First-principles data

crystal	space group	method	result
Ni2Rh2Ir	R-3m	r²SCAN	convex hull distance ΔE_hull 71 meV atom⁻¹; E_coh per atom 5.41 eV per atom; DOS at the Fermi level 1.20 per eV per atom; bare Sommerfeld coefficient 14.20 mJ/(mol K²); mass density 13.35 g/cm^3; formation energy with SOC 0.051 eV per atom
Mg2Ni3O8	C2/m	r2SCAN+U	vibrational contribution to the entropy at 50 K 5 J/(mol K); vibrational contribution to the entropy at 100 K 26 J/(mol K); vibrational contribution to the entropy at 200 K 96 J/(mol K); vibrational contribution to the entropy at 298 K 172 J/(mol K); vibrational contribution to the entropy at 600 K 355 J/(mol K); vibrational contribution to the entropy at 1000 K 511 J/(mol K)